Computed values

Task: estimate the PBEsol result for Pt3Ni3Zn2 in Pmmm.
Answer: formation enthalpy -0.26 eV/atom

Q: What does HSE06 give for Hf16PtZn15O48 in P1, No. 1?
A: The formation enthalpy is -2.68 eV/atom.

Task: estimate the r2SCAN result for SrSc2Ga4 in Immm.
Answer: formation enthalpy -0.56 eV/atom

Task: estimate the PBEsol result for NiCoGeSi in Pm, No. 6.
Answer: formation enthalpy -0.48 eV/atom

Q: What does r2SCAN give for Pd3Rh in I4/mmm, No. 139?
A: The formation enthalpy is 0.06 eV/atom.

Q: What does r2SCAN+rVV10 give for ordered HgTe0.5S0.5 in I-42d, No. 122?
A: The formation enthalpy is -0.17 eV/atom.

Q: What does r2SCAN give for MgAc2Yb in Fm-3m, No. 225?
A: The formation enthalpy is -0.07 eV/atom.

Task: estimate the r2SCAN+rVV10 result for MoW3Te6Se2 in P-6m2, No. 187.
Answer: formation enthalpy -0.25 eV/atom

Experimentally, Mn5Si3 (P63/mcm) has a formation enthalpy of -48 kcal/mol (D88, 298 K).
Q: What does HSE06 give for hexagonal Mn5Si3 in P63/mcm?
A: The formation enthalpy is -0.12 eV/atom.

Task: estimate the vdW-DF-cx result for Ge2MnTe4 in R-3m, No. 166 (remark: doubtful: it includes the strain energy of another functional's geometry).
Answer: formation enthalpy -0.11 eV/atom

Task: estimate the r2SCAN result for Hf2AlO3 in P-1, No. 2.
Answer: formation enthalpy -2.86 eV/atom

Q: What does HSE06 give for TaLaO4 in C2/c, No. 15?
A: The formation enthalpy is -3.36 eV/atom.

Task: estimate the r2SCAN+D3(BJ)-ATM+SOC result for Cu4Pd4La3 in Immm, No. 71 (remark: doubtful: it includes the strain energy of another functional's geometry).
Answer: formation enthalpy -0.51 eV/atom

Experiment gives SrCO3 (strontianite, Pnma) a formation enthalpy of -2.525 eV/atom (298 K).
Q: What does HSE06 give for SrCO3 in Ama2?
A: The formation enthalpy is -2.33 eV/atom.

Task: estimate the r2SCAN+rVV10 result for AlSi2Bi in Pm, No. 6.
Answer: formation enthalpy 0.07 eV/atom

Task: estimate the MS-PBEl result for Al2CuNi3 in P3m1, No. 156 (remark: doubtful: it includes the strain energy of another functional's geometry).
Answer: formation enthalpy -0.17 eV/atom

Task: estimate the PBEsol result for Cd2MgSe3 in P-3m1, No. 164.
Answer: formation enthalpy -0.72 eV/atom

Task: estimate the r2SCAN result for Ga4Mn3 in C2/m, No. 12.
Answer: formation enthalpy -0.15 eV/atom

Task: estimate the r2SCAN result for Ga3Ba4Ge in Pmm2, No. 25.
Answer: formation enthalpy -0.53 eV/atom

Task: estimate the r2SCAN+U result for Rb2MoF6 in P-3m1.
Answer: formation enthalpy -3.00 eV/atom

When Bi2O3 (P21/c) is measured, the formation enthalpy is -577 kJ/mol (298 K).
Task: estimate the HSE06 result for epsilon-Bi2O3 in Pccn, No. 56.
Answer: formation enthalpy -1.11 eV/atom

Task: estimate the r2SCAN+U result for BaNiSe2O8 in R-3, No. 148.
Answer: formation enthalpy -1.46 eV/atom

Task: estimate the MS2 result for BiAu3Na2KSb in R3m, No. 160 (remark: doubtful: it includes the strain energy of another functional's geometry).
Answer: formation enthalpy -0.34 eV/atom

Q: What does r2SCAN give for SnAu6La2 in P-3m1, No. 164?
A: The formation enthalpy is -0.69 eV/atom.